Simulation summary

Task: estimate the r2SCAN+rVV10 result for orthorhombic Ba₂S₄Zr (Pnma).
Answer: electron effective mass 0.61 m_e

Q: What does r²SCAN give for tetragonal AsNaO₄Zn (I-4)?
A: The electron effective mass is 0.43 m_e.

Task: estimate the r2SCAN+rVV10 result for Cs2Se (Fdd2).
Answer: electron effective mass 0.33 m_e

Task: estimate the r2SCAN+rVV10 result for orthorhombic Cs₃KS₄ (Immm).
Answer: electron effective mass 0.69 m_e

Q: What does r2SCAN+U give for triclinic HMnO₅P (P-1)?
A: The electron effective mass is 1.80 m_e.

Task: estimate the TASK result for hexagonal Al₃InS₄ (P6₃mc).
Answer: electron effective mass 0.67 m_e

Q: What does r²SCAN give for cubic CrH₆Rb₃ (Fm-3m)?
A: The electron effective mass is 0.86 m_e.

Task: estimate the r²SCAN result for triclinic InK₄O₃ (P-1).
Answer: electron effective mass 0.77 m_e

Task: estimate the r2SCAN+rVV10 result for tetragonal Cl₇InK₂Mg₂ (I4/mmm).
Answer: electron effective mass 0.96 m_e

Q: What does HSE give for monoclinic Cd₂MgTe₃ (Cc)?
A: The electron effective mass is 0.14 m_e.

Q: What does GGA-PBEsol give for trigonal Al₄GaInN₆ (P3m1)?
A: The electron effective mass is 0.28 m_e.

Q: What does rSCAN give for tetragonal I₂K₂LiORb (I4mm)?
A: The electron effective mass is 0.39 m_e.

Q: What does DFT-LDA give for triclinic N (P-1)?
A: The electron effective mass is 1.34 m_e.

Task: estimate the r2SCAN+rVV10 result for UTa2OS6Cl6 (P-1).
Answer: electron effective mass 28.00 m_e

Q: What does GGA-PBEsol give for orthorhombic HfK₂Se₄Sn (Imma) (remark: doubtful: the gap is so narrow that the bands may be inverted)?
A: The electron effective mass is 0.51 m_e.

Task: estimate the r2SCAN+U result for monoclinic CrMgO₅Si (C2/c).
Answer: electron effective mass 1.20 m_e